Task: estimate the DFT (r2SCAN) result for the (0001) Ni3Mg2P surface [R-3m, #166] (a half-occupied layer of P termination above Mg).
Answer: vacuum work function 3.37 eV

Task: estimate the DFT (r2SCAN) result for GaScZnO4 [R3m, #160] (remark: without LO-TO splitting).
Answer: highest optical phonon frequency at Γ 665 1/cm

Q: What does DFT (r2SCAN) give for Ga2La3Si2 [C2/m, #12]?
A: The shear modulus of elasticity is 38.7 GPa, the elastic modulus (E) is 95.3 GPa, the Poisson ratio is 0.23, the mass density is 5.86 g/cm³, the bulk modulus is 56.0 GPa and the elastic anisotropy index Aᵁ is 1.4.

Task: estimate the r2SCAN+rVV10 result for Dy2BaTe4 [Pnma, #62].
Answer: occupied Te 5p band centre relative to the VBM -2.01 eV

Task: estimate the DFT (PBEsol) result for In3Cd2ZnMn [C2/m, #12] (remark: without LO-TO splitting).
Answer: highest optical phonon frequency at Γ 197 1/cm

Q: What does DFT (r2SCAN) give for Pd2SrAsP [I4/mmm, #139]?
A: The mean atoms-in-molecules (AIM) basin volume for Sr is 17.8 Å^3, the mean atoms-in-molecules (AIM) basin volume for Pd is 19.3 Å^3, the mean atoms-in-molecules (AIM) basin volume for As is 21.3 Å^3 and the mean atoms-in-molecules (AIM) basin volume for P is 18.1 Å^3.

Q: What does DFT (r2SCAN) give for WNb3CN2 [Imm2, #44]?
A: The a-axis length is 4.382 Å, the cell length b is 4.400 Å, the unit cell dimension c is 8.568 Å, the mass density is 10.10 g/cm³ and the average distance from each atom to its closest neighbor is 2.150 Å.

Q: What does r2SCAN with HSE06 band edges give for a missing Zn atom in Zn3MgS4 [P-43m, #215] (growth conditions giving the lowest defect formation energy) (remark: further charges may be stable)?
A: The formation energy (EF = Eg/2) is 1.56 eV.

Task: estimate the r2SCAN with HSE06 band edges result for a Ba atom occupying an In lattice site in IGZO [R3m, #160] (remark: further charges may be stable).
Answer: no. of unpaired e⁻ (charge 0) 1 and no. of unpaired e⁻ (charge -1) 0.00

Task: estimate the SevenNet-0 (machine-learned potential) result for AuCuBa4Si6 [Fmm2, #42] (remark: without LO-TO splitting).
Answer: highest optical phonon frequency at Γ 321 1/cm

Q: What does r2SCAN+rVV10 give for a-Hf0.88Zr0.12Ox (remark: a learned potential made the glass)?
A: The average BEC of Hf is 5.02 e, the average BEC of O is -2.52 e and the average BEC of Zr is 5.22 e.

Q: What does DFT (PBEsol) give for AlAg2Lu3 [P-3m1, #164]?
A: The wavenumber of the lowest-lying optical phonon at the Brillouin zone centre (negative if imaginary) is 50.89 1/cm, the ρph(300 K) in the ab plane is 38.09 μΩ cm, the phonon-limited resistivity along the c axis at 300 K is 56.20 μΩ cm, the electron-phonon coupling parameter is 0.440 and the electronic MFP λe (T = 300 K) is 4.414 nm.